Task: estimate the DFT (r2SCAN) result for Ni9ScGe2 (P4/mmm).
Answer: partial DOS of Sc 3d states at E_F per eV and Sc atom 0.13, partial DOS of Ni 3d states at E_F per eV and Ni atom 0.69, partial DOS of Ge 4s states at E_F per eV and Ge atom 0.029 and partial DOS of Ge 4p states at E_F per eV and Ge atom 0.18